DFT results

| compound | symmetry | system | theory | remark | result |
|---|---|---|---|---|---|
| CdZn5O6 | Cm | - | DFT-r2SCAN | - | mean separation ⟨d⟩ between zinc and its 4 closest neighbors 1.987 Å |
| NiSnTeO6 | P-31c | - | r2SCAN+U | - | Te-site Vzz 0.67 ×10²¹ V/m²; Te quadrupolar asymmetry parameter ηQ 0.00; O-site Vzz 12.3 ×10²¹ V/m²; O quadrupolar asymmetry parameter ηQ 0.96; O quadrupolar coupling magnitude 7.63 MHz; highest nuclear quadrupole resonance frequency of oxygen 2.03 MHz |
| MoCrAs4 | Cm | - | DFT-r2SCAN | metallic, and in good metals electrons carry most of the heat | K/G 1.30; longitudinal acoustic velocity 5.48 km/s; transverse elastic wave velocity vt 3.37 km/s; vm 3.72 km/s; θ_Debye 433 K; minimum lattice thermal conductivity 1.0 W m⁻¹ K⁻¹ |
| ThSi2 | P6/mmm | - | DFT-r2SCAN | - | middle principal plasma frequency normalised by the highest 1; solar absorption efficiency of a flat surface 31 %; visible light transmittance of a film 10 nm thick 27 %; localized surface plasmon resonance quality factor −ε1/ε2 at 633 nm 0.84; reflectance (633 nm) 66 %; reflectance contrast between polarisations at 633 nm 37 points |
| CuMnIrO6 | C2/c | - | r2SCAN+U | - | magnetic moment 0.00 μ_B/atom |
| film of C2/c Nb2O5(001) on Cmc2_1 K2Se3(110) | - | - | r2SCAN+rVV10 with HSE06 band edges | - | valence band offset of the film with respect to the substrate -3.28 eV; conduction band offset of the film with respect to the substrate -0.66 eV |
| Mg3ZnO4 | P-6m2 | uniaxially strained by +3% along [11-20] | r2SCAN+D3(BJ) | - | calculated bandgap energy 2.96 eV |
| CsBa2BiO5 | Immm | - | DFT-r2SCAN | - | energy above the ground-state hull 0.0 meV atom⁻¹; cohesive energy Ec 4.43 eV atom⁻¹; density ρ 6.60 g/cm³; ΔHf (incl. SOC) -2.020 eV atom⁻¹ |
| Ba5V5O14 | C2 | - | DFT-HSE06 | - | calculated bandgap energy 1.96 eV |
| Mg2HfVO6 | P1 | - | r2SCAN+U | - | energy above the ground-state hull 66 meV atom⁻¹; density ρ 5.84 g/cm³; ΔHf (incl. SOC) -3.087 eV atom⁻¹ |
| La3AgSiS7 | P63 | S vacancy, site 6c at 0.12 0.59 0.77 | r2SCAN with HSE06 band edges | further charges may be stable | free-to-bound emission linewidth at room temperature (electron capture in charge state +1) 0.51 eV |
| delafossite CuRhO2 | R-3m | Zn on Cu's site, in the growth that favours it most | r2SCAN with HSE06 band edges | further charges may be stable | formation energy at the VBM for charge state +1 0.30 eV; formation energy at the VBM for charge state 0 2.38 eV |
| Ca2N2F | C2/c | - | HSE06 + spin-orbit coupling | - | intrinsic electrical conductivity in the most conductive direction divided by the relaxation time at room temperature 350 ×10¹⁸ per Ω m s; intrinsic electrical conductivity in the most conductive direction divided by the relaxation time at 600 K 350 ×10¹⁸ per Ω m s; intrinsic electrical conductivity in the most conductive direction divided by the relaxation time at 900 K 350 ×10¹⁸ per Ω m s; second-highest principal conductivity over scattering time at room temperature without doping 190 ×10¹⁸ per Ω m s; second-highest principal conductivity over scattering time at 600 K without doping 190 ×10¹⁸ per Ω m s; second-highest principal conductivity over scattering time at 900 K without doping 190 ×10¹⁸ per Ω m s |
| Ti3VTe8 | R-3m | - | r2SCAN+rVV10 | - | bare plasma frequency ωpl 1.73 eV; root-mean-square Fermi velocity 2.84 ×10⁵ m/s; λ × ρ0 63.2 ×10⁻¹⁶ Ω m²; ωp,min 0.48 eV; largest principal value of ωp 2.09 eV; ρλ product along the best axis 45.2 ×10⁻¹⁶ Ω m² |
| CsNiPdF6 | C2 | - | r2SCAN+U | - | magnetization 0.21 T |
| Mg4InAsSe4 | R3m | - | DFT-r2SCAN | - | bulk elastic modulus 51 GPa |